Computed values

VNi5As [P4/mmm] by PBEsol+SOC (remark: another spin order may be lower) → magnetic moment 0.91 μB per formula unit
BiCo13La6 [I4/mcm] by r²SCAN → magnetic moment 20.27 μB per formula unit
V4GeB4C [R3m] by r²SCAN → M_tot 0.00 μB per formula unit
SnGeVO6 [P4_2nm] by r2SCAN+U → net magnetic moment 0.00 μB/formula unit